First-principles data

AgO$_{6}$V$_{2}$ [C2/c, monoclinic] by DFT-r2SCAN → V–O nearest-neighbor distance 1.63 Å, Ag–O nearest-neighbor distance 2.09 Å
C$_{7}$H$_{13}$NO$_{8}$ [P2$_{1}$, monoclinic] by r²SCAN+rVV10 → H–O nearest-neighbor distance 0.97 Å, H–N nearest-neighbor distance 1.03 Å, C–H nearest-neighbor distance 1.09 Å, C–O nearest-neighbor distance 1.22 Å
N$_{2}$Sc$_{3}$ [R$\bar{3}$m, rhombohedral] by DFT-r2SCAN → Sc–N nearest-neighbor distance 2.18 Å
Ti2NiAl [P4/mmm] by DFT-r2SCAN → Ti–Ni nearest-neighbor distance 2.62 Å, closest Al–Al contact distance 2.76 Å
AuIn$_{5}$La [P4/mmm, tetragonal] by DFT-r2SCAN → Au–In nearest-neighbor distance 2.87 Å, closest In–In contact distance 3.10 Å, La–In nearest-neighbor distance 3.32 Å
Y5Pt4 [Pnma] by DFT-r2SCAN → closest Pt–Pt contact distance 2.76 Å, Y–Pt nearest-neighbor distance 2.82 Å
Rb2TlNbS4 [I-4] by r²SCAN+rVV10 → Nb–S nearest-neighbor distance 2.28 Å, Tl–S nearest-neighbor distance 3.00 Å, Rb–S nearest-neighbor distance 3.19 Å
IrP$_{2}$RhSr [P3$_{2}$21, trigonal] by DFT-r2SCAN → Ir–P nearest-neighbor distance 2.28 Å, Rh–P nearest-neighbor distance 2.32 Å, Sr–P nearest-neighbor distance 3.08 Å
Sb2SeSI2 [Pm] by r²SCAN+rVV10 → Sb–S nearest-neighbor distance 2.47 Å, Sb–Se nearest-neighbor distance 2.60 Å, Sb–I nearest-neighbor distance 3.12 Å
PuBr3-type neptunium tribromide by r²SCAN+rVV10 → Np–Br nearest-neighbor distance 2.91 Å
AlGaGeY$_{2}$ [Pmmn, orthorhombic] by DFT-r2SCAN → Al–Ge nearest-neighbor distance 2.48 Å, Ga–Al nearest-neighbor distance 2.52 Å, Y–Ge nearest-neighbor distance 2.95 Å
Cs4WF10 [I4] by DFT-r2SCAN → W–F nearest-neighbor distance 1.94 Å, Cs–F nearest-neighbor distance 2.77 Å
Au$_{10}$SrZn$_{2}$ [Fmmm, orthorhombic] by DFT-r2SCAN → Au–Zn nearest-neighbor distance 2.67 Å, closest Au–Au contact distance 2.74 Å, Sr–Au nearest-neighbor distance 3.22 Å
AuBrCl$_{2}$Rb [C2/m, monoclinic] by r²SCAN+rVV10 → Au–Cl nearest-neighbor distance 2.34 Å, Au–Br nearest-neighbor distance 2.43 Å, Rb–Cl nearest-neighbor distance 3.42 Å
As$_{2}$S$_{3}$SbY$_{6}$ [C2/m, monoclinic] by DFT-r2SCAN → Y–S nearest-neighbor distance 2.78 Å, Y–As nearest-neighbor distance 2.85 Å, Y–Sb nearest-neighbor distance 2.98 Å
BiCa$_{2}$Sb$_{2}$ [Immm, orthorhombic] by r²SCAN+rVV10 → closest Sb–Sb contact distance 3.08 Å, Bi–Sb nearest-neighbor distance 3.18 Å, Ca–Sb nearest-neighbor distance 3.31 Å
KCuPO4 [Pbca] by r²SCAN+U → P–O nearest-neighbor distance 1.50 Å, Cu–O nearest-neighbor distance 1.92 Å, K–O nearest-neighbor distance 2.63 Å
NiPdNpO6 [P-31c] by r²SCAN+U → Pd–O nearest-neighbor distance 2.01 Å, Np–O nearest-neighbor distance 2.07 Å, Ni–O nearest-neighbor distance 2.08 Å
Mn$_{2}$PdTe$_{4}$ [Fd$\bar{3}$m, cubic] by r²SCAN+rVV10 → Pd–Te nearest-neighbor distance 2.60 Å, Mn–Te nearest-neighbor distance 2.73 Å
In$_{8}$Pb$_{7}$Sr$_{21}$ [Fm$\bar{3}$m, cubic] by DFT-r2SCAN → closest In–In contact distance 3.01 Å, Sr–In nearest-neighbor distance 3.42 Å, Sr–Pb nearest-neighbor distance 3.51 Å
coffinite (uranium(IV) silicate) by r²SCAN+U → Si–O nearest-neighbor distance 1.64 Å, U–O nearest-neighbor distance 2.30 Å
Hf4Fe3Rh [Pmmm] by DFT-r2SCAN → Hf–Fe nearest-neighbor distance 2.69 Å, Hf–Rh nearest-neighbor distance 2.75 Å
Br$_{2}$I$_{4}$Rb$_{2}$Zr [I4/mmm, tetragonal] by r²SCAN+rVV10 → Zr–Br nearest-neighbor distance 2.59 Å, Zr–I nearest-neighbor distance 2.88 Å, Rb–I nearest-neighbor distance 3.91 Å
MnP4O11 [P21/c] by r²SCAN+U → P–O nearest-neighbor distance 1.46 Å, Mn–O nearest-neighbor distance 2.14 Å